First-principles data

* tetragonal LiGa2SbSe2 in I-4m2, no. 119: hybrid DFT (HSE06) total magnetic moment 0.00 μB per formula unit
* tetragonal NaTmO2 (sodium thulium oxide) in I41/amd, no. 141: DFT (PBE) (remark: another spin order may be lower) total magnetic moment per formula unit 2.0 μB